DFT (LDA) predicts that Cd3ZnSe2Te2 (R3m, No. 160) has a bulk modulus K of 58 GPa.
hybrid DFT (HSE06) gives the bismuth vanadium oxide Bi5V3O15 (P1, No. 1) (temperature: 300) a κL along c at 300 K (HSE06, phonon BTE) of 0.90 W/(m K).
DFT (LDA) gives the (10-10) surface of Np-Ir-Sn compound NpIrSn (P-62m, No. 189) (6.3 Å film) a density of states N(E) averaged over approximately EF ± 0.2 eV of 3.232 states/eV per atom, a spin polarization around the Fermi energy of 77.19 % and a largest atomic spin magnetic moment of 3.493 μB.
hybrid DFT (HSE06) gives NaGeP (R3m, No. 160) a theoretical VBM–CBM gap of 1.15 eV.
DFT-PBEsol predicts that V2PdAu (P4/mmm) has a ΘD (elastic) of 397.1 K.
DFT (r2SCAN) gives Sc4GaC2S (P-6m2, No. 187) a bulk modulus K of 107 GPa.
r²SCAN+rVV10 gives 1T-ZrSe2 (P-3m1) a net spin moment of 0.00 μB/atom.
hybrid DFT (HSE06) gives a neutral Al-site vacancy (VAl) (site 3 of 4) in Ga2Al4As3Sb3 (Pm, No. 6) (24-atom cell) a theoretical largest spacing between adjacent energy levels near the Fermi level of 0.540 eV and a theoretical occupied-unoccupied gap of 0.000 eV.
r²SCAN+rVV10 predicts that C16H13Cl (P-1) has a mean Bader basin volume V_Bader of C of 10.8 Å3, a mean Bader basin volume V_Bader of H of 6.5 Å3 and a mean Bader basin volume V_Bader of Cl of 28.6 Å3.
DFT (r2SCAN) gives the (001) surface of Mn-Co-Sn compound Mn2CoSn3 (Cmmm, No. 65) a work function Φ of 4.58 eV.
r²SCAN+rVV10 gives tetragonal Ta2B(001) on cubic BeTe(100) (remark: this method failed a lab check: work of separation) a work per unit area to separate the interface into two free surfaces of 2.05 J/m².
DFT (r2SCAN) gives the Pd-Au-Sn compound Pd5AuSn3 (P63/mcm, No. 193) a distance between the nearest palladium and tin atoms of 2.63 Å, a distance between the nearest palladium and gold atoms of 2.79 Å and a Pd–Pd nearest-neighbor distance of 2.83 Å.
hybrid DFT (HSE06) gives the vacancy–Ca complex (VAl–CaLa) in rhombohedral LAO (R-3c, No. 167) (remark: the host may rearrange around Ca_La–v_Al(0); a level of Ca_La–v_Al may be missing) a total magnetic moment in charge state 0 of 0 μB.
PET-OMat-S (machine-learned potential) predicts that barium orthovanadate (R-3m, No. 166) (-1.5% biaxial strain in the (0001) plane) has an E_strained − E_unstrained of 2.622 meV atom⁻¹ and a mean biaxial stress (tension positive) of -1.704 GPa.
DFT (r2SCAN) gives BaCo2GeAs (I4mm, No. 107) a net spin moment of 0.00 μB/atom.
DFT (r2SCAN) predicts that CePrO2Te (I4mm, No. 107) has an electron eff. mass (ab plane) of 1.6 m_e and an electron m* (∥ c) of 6.9 m_e.
In the lab, ThGeS (tetragonal, P4/nmm) shows a density of 8.32 g/cm³ (powder, directly measured density). DFT (r2SCAN) predicts that ThGeS (I4/mmm, No. 139) has a theoretical density of 8.28 g/cm³, a ΔE vs. competing phases of -93 meV atom⁻¹, an E_coh per atom of 5.84 eV/atom and a density of states at the Fermi level of 0.22 per eV per atom.
hybrid DFT (HSE06) predicts that Pb2Se3S (Fmm2) has a formation energy of -0.34 eV/atom.
Experimentally, TiZrO4 (Pbcn) has a refractive index of 2.2 (film, at 500 nm). HSE06+BSE gives the titanium zirconium oxide TiZrO4 (C2/m, No. 12) (+3% uniaxial strain along [001]) a lowest direct exciton binding energy of 0.912 eV, an energy of the lowest optically active exciton of 4.086 eV, an energy at which optical absorption first reaches 10 per micrometre of 3.954 eV, a reflectance at 589 nm of 15.04 % and a refractive index at 589 nm of 2.267.
r²SCAN+rVV10 gives the cesium thallium vanadium bromide CsTl2VBr8 (P2/m, No. 10) a theoretical VBM–CBM gap of 0.07 eV.
DFT-PBEsol predicts that Zn6Se2TeS3 (P1, No. 1) (remark: without LO-TO splitting) has a maximum zone-center phonon frequency (no LO-TO splitting) of 316 cm-1.
DFT (r2SCAN) gives the Cd-Pd-Au compound CdPdAu6 (I4/mmm, No. 139) a minimum optical phonon frequency ω_min at the Γ point (imaginary modes negative) of 50.94 cm-1.
DFT (r2SCAN) gives Au5In2Sb2 (P-1) a ρλ product along the least favorable axis of 14.6 ×10⁻¹⁶ Ω m².
DFT (r2SCAN) predicts that the Sc-Mg-Pd-Ga compound ScMgPd2Ga2 (P-3m1, No. 164) has an imaginary part of the interband dielectric function at 3 eV of 9.3 and an imaginary part of the interband dielectric function at 5 eV of 5.6.
DFT (r2SCAN) predicts that Mg3CdTeS3 (R3m, No. 160) (+1% uniaxial strain along [11-20], other dimensions held) (remark: without LO-TO splitting) has a maximum zone-center phonon frequency (no LO-TO splitting) of 315 cm-1.
r²SCAN+rVV10 predicts that Fr2EuBr4 (I4/mmm) has a net magnetization of 0.26 T.
DFT (r2SCAN) predicts that Y6CSe5 (C2/m) has a distance between the nearest yttrium and carbon atoms of 2.53 Å and a distance between the nearest yttrium and selenium atoms of 2.86 Å.
DFT (r2SCAN) predicts that the Y-Sc-Au compound Y2ScAu2 (P4/mbm, No. 127) has a magnitude of ms(Sc) with SOC of 0.28 μB and a total spin moment (SOC included) of 0.87 μB per formula unit.
r²SCAN+rVV10 with HSE06 band edges gives ZnF2(100) with a Sn(100) overlayer a φBn of 0.35 eV.
DFT (r2SCAN) gives the Mg-Ta-Pt compound MgTaPt2 (Pmm2, No. 25) an imaginary part of the interband dielectric function at 3 eV of 12 and an imaginary part of the interband dielectric function at 5 eV of 9.9.
DFT (r2SCAN) predicts that the gold tin phosphide AuSnP2 (C2/m, No. 12) has a reflectance at a wavelength of 450 nm of 48 %, a reflectance at a wavelength of 550 nm of 48 %, a reflectance at a wavelength of 633 nm of 48 % and a reflectance at a wavelength of 650 nm of 48 %.
r²SCAN+rVV10 shifted to the HSE06 gap gives Ag2CuBr3 (P3m1) a zero-frequency electronic refractive index of 2.06, a high-frequency dielectric constant of 4.24, a refractive index at 589 nm of 2.25, a static electronic birefringence of 0.110, an optical anisotropy Δn (589 nm) of 0.200 and a direct absorption onset at α = 1 μm⁻¹ of 1.99 eV.